Simulation summary

When CsCeSnSe3 [P21/m, #11] is calculated with r2SCAN+rVV10, the conduction-band effective mass is 0.46 m₀.
When Li7N2At [R3m, #160] is calculated with r2SCAN meta-GGA, the conduction-band effective mass is 0.28 m₀.
We ran TASK on Ga4Se3S [P63mc, #186] and found that its conduction-band effective mass is 0.47 m₀.
We ran r2SCAN+U+rVV10 on Cr(NH3)2HP2O7·3H2O [P-1] and found that its conduction-band effective mass is 35.00 m₀.
When Cd5Mg2Te7 [R3m, #160] (under uniaxial strain of -2.4% in the [0001] direction, other dimensions fixed) is calculated with r2SCAN meta-GGA, the conduction-band effective mass is 0.12 m₀.
When C18H14F4I2N4 [C2/m, #12] is calculated with r2SCAN+rVV10, the conduction-band effective mass is 14.00 m₀.
We ran HSE06 hybrid DFT on In2Ga5As7 [R3m, #160] and found that its conduction-band effective mass is 0.04 m₀.
When C11H11N3 [C2] is calculated with r2SCAN+rVV10, the conduction-band effective mass is 4.40 m₀.
When SrMnF5 [C2/c, #15] is calculated with r2SCAN+U, the conduction-band effective mass is 11.00 m₀.
When C26H20MnN10O4S2 [P-1] is calculated with r2SCAN+rVV10, the conduction-band effective mass is 4.80 m₀.
We ran r2SCAN meta-GGA on K3Ta(O2)4 [I-42m] and found that its conduction-band effective mass is 1.70 m₀.
We ran GGA-PBEsol on Pb6SSe4Te [P3m1, #156] (remark: doubtful: the gap is so narrow that the bands may be inverted) and found that its conduction-band effective mass is 0.11 m₀.
When Cs2HgMnBr6 [Fm-3m, #225] is calculated with r2SCAN+U+rVV10, the conduction-band effective mass is 0.21 m₀.
When Pb7S5Se2 [C2/m, #12] (+3% (001) biaxial strain, out-of-plane dimension fixed) is calculated with GGA-PBEsol (remark: doubtful: the gap is so narrow that the bands may be inverted), the conduction-band effective mass is 0.14 m₀.
When Cd3Zn2STe4 [Cm, #8] (at 2 GPa) is calculated with HSE06 hybrid DFT, the conduction-band effective mass is 0.12 m₀.
We ran r2SCAN meta-GGA on BaAl2H8 (barium tetrahydroaluminate) [R-3m, #166] and found that its conduction-band effective mass is 0.47 m₀.